Simulation summary

DFT (PBEsol) run on H4PF in P63mc finished: cell volume V (12 atoms) = 265.4 Å³, volume per atom = 22.12 Å³
r2SCAN+U+rVV10 run on lithium copper oxide (LiCuO2) in P21/c finished: cell volume V = 140.5 Å³, number of formula units Z = 4, volume per atom = 8.780 Å³
DFT (r2SCAN) run on Ca2Mn5Sn3 in I4/mmm finished: cell volume V = 436.0 Å³, number of atoms in the cell = 20, volume per atom = 21.80 Å³
DFT (r2SCAN) run on Lu3RuGa2Zn3 in P-62m finished: cell volume V = 167.0 Å³, number of atoms in the cell = 9